Calculated properties

[r2SCAN] Y6Mg23Te (Fm-3m): computed energy gap = 0.00 eV
[HSE06] URbSe2F (P21/m): computed energy gap = 2.47 eV